DFT results

At the r2SCAN+rVV10 level, HfPdNiGa [F-43m] shows a unit cell volume of 237.8 Å³ and a number of formula units Z of 4.

According to r²SCAN, TmSbO<sub>4</sub> [No. 2] has a unit-cell volume of 292.1 Å³ and a number of formula units Z of 4.

According to LAK, hexagonal ZrO [P-62m] has a unit-cell volume of 79.96 Å³ and a number of formula units Z of 3.

According to r²SCAN, CaYNi [No. 63] has a cell volume of 326.8 Å³, a number of atoms in the cell of 12 and a volume per atom of 27.23 Å³.

At the PBE level, zinc-blende HgSe [No. 216] shows a conventional cell volume (Z = 4) of 246.1 Å³.

At the PET-MAD-S 1.6+D3(BJ) (machine-learned potential) level, K<sub>4</sub>CdAs<sub>2</sub> [No. 166] shows a unit cell volume (hexagonal axes) of 784.1 Å³, a number of formula units Z of 3 and a volume per atom of 37.34 Å³.

According to r²SCAN, TiVFe<sub>6</sub> [No. 166] has a unit-cell volume (hexagonal axes, 24 atoms) of 295.9 Å³ and a volume per atom of 12.33 Å³.

According to PBE, YGaAl<sub>2</sub>O<sub>6</sub> [No. 155] has a unit cell volume (hexagonal axes, Z = 6) of 637.2 Å³ and a volume per atom of 10.62 Å³.

According to vdW-DF-cx, ordered W<sub>0.5</sub>Mo<sub>0.5</sub>S<sub>4</sub> [No. 1] has a volume of the conventional unit cell of 675.3 Å³ and a number of atoms in the cell of 30.

At the r²SCAN level, BaRu2Xe5F22 [Fmmm] shows a unit-cell volume (120 atoms) of 2278 Å³ and a volume per atom of 18.98 Å³.

At the PBEsol level, GeSi<sub>2</sub>O<sub>6</sub> [No. 21] shows a unit cell volume of 263.5 Å³, a number of formula units Z of 2 and a volume per atom of 14.64 Å³.

At the r²SCAN level, PtCu<sub>3</sub>Au [No. 15] shows a volume of the conventional unit cell of 270.4 Å³ and a number of formula units Z of 4.

At the r²SCAN level, Cs<sub>2</sub>Rb<sub>3</sub>PuO<sub>6</sub> [No. 12] shows a unit cell volume of 528.0 Å³, a number of atoms in the cell of 24 and a volume per atom of 22.00 Å³.

At the HSE06 level, CdPt<sub>5</sub>As [No. 123] shows a conventional cell volume of 113.7 Å³, a number of atoms in the cell of 7 and a volume per atom of 16.24 Å³.

At the r²SCAN level, In2AsSb [P-4m2] shows a unit cell volume of 127.2 Å³ and a number of formula units Z of 1.

At the revPBE level, LiMgAuSn [No. 216] shows a volume of the unit cell (16 atoms) of 308.0 Å³ and a volume per atom of 19.25 Å³.

According to vdW-DF3-opt2, BiAlO<sub>3</sub> [No. 8] has a unit cell volume (Z = 2) of 119.2 Å³.

According to PBEsol, RhCo<sub>3</sub> [No. 221] has a unit cell volume (Z = 1) of 45.41 Å³.

At the r²SCAN level, Pb<sub>3</sub>Ti<sub>2</sub>O<sub>7</sub> [No. 36] shows a cell volume (48 atoms) of 669.6 Å³.

According to PBE, DyTbVB<sub>2</sub> [No. 62] has a volume of the conventional unit cell of 369.6 Å³ and a number of atoms in the cell of 20.

At the r²SCAN level, TaRuP [No. 216] shows a conventional cell volume (12 atoms) of 197.1 Å³.

According to r2SCAN+SOC, Sr<sub>4</sub>SnTe<sub>5</sub> [No. 139] has a cell volume V (20 atoms) of 735.2 Å³.

According to r²SCAN, Co<sub>3</sub>AlO<sub>6</sub> [No. 12] has a unit cell volume (20 atoms) of 180.2 Å³.

According to PBEsol, BiTaO4 [C2/c] has a cell volume V of 313.2 Å³ and a number of formula units Z of 4.